Calculated properties

According to r2SCAN meta-GGA, MnRh2Al3 [P4/mmm] has a saturation magnetization of 0.38 T and a spin polarization of the density of states at the Fermi level of 11 %.